Computed values

Q: What does r2SCAN+rVV10 give for 50.3ZrO2·27.2SiO2·17.8HfO2·4.7La2O3 glass (remark: a learned potential made the glass)?
A: The Born effective charge averaged over Hf atoms is 4.77 e, the Born effective charge averaged over La atoms is 4.31 e, the Born effective charge averaged over O atoms is -2.31 e, the Born effective charge averaged over Si atoms is 3.52 e and the Born effective charge averaged over Zr atoms is 4.95 e.

Q: What does r2SCAN+rVV10 give for amorphous La45Al39Hf16 oxide (remark: a learned potential made the glass)?
A: The Born effective charge averaged over Al atoms is 2.75 e, the Born effective charge averaged over Hf atoms is 4.57 e, the Born effective charge averaged over La atoms is 4.04 e and the Born effective charge averaged over O atoms is -2.29 e.

Task: estimate the r2SCAN+rVV10 result for Si0.69B0.31O0.828N0.678 glass (remark: a learned potential made the glass).
Answer: Born effective charge averaged over B atoms 2.03 e, Born effective charge averaged over N atoms -2.06 e, Born effective charge averaged over O atoms -1.75 e and Born effective charge averaged over Si atoms 3.24 e

Q: What does r2SCAN+rVV10 give for 58.6TiO2·36.6ZrO2·4.7Al2O3 glass (remark: a learned potential made the glass)?
A: The Born effective charge averaged over Al atoms is 3.25 e, the Born effective charge averaged over O atoms is -2.53 e, the Born effective charge averaged over Ti atoms is 4.96 e and the Born effective charge averaged over Zr atoms is 5.33 e.

Task: estimate the r2SCAN+rVV10 result for 61.3Al2O3·29ZrO2·9.7SiO2 glass (remark: a learned potential made the glass).
Answer: Born effective charge averaged over Al atoms 2.84 e, Born effective charge averaged over O atoms -1.96 e, Born effective charge averaged over Si atoms 3.37 e and Born effective charge averaged over Zr atoms 4.58 e

Task: estimate the r2SCAN+rVV10 result for amorphous In90W10 oxide (remark: a learned potential made the glass).
Answer: Born effective charge averaged over In atoms 3.33 e, Born effective charge averaged over O atoms -2.16 e and Born effective charge averaged over W atoms 5.79 e

Q: What does r2SCAN+rVV10 give for In40O60 glass (at.%) (remark: a learned potential made the glass)?
A: The Born effective charge averaged over In atoms is 3.25 e and the Born effective charge averaged over O atoms is -2.17 e.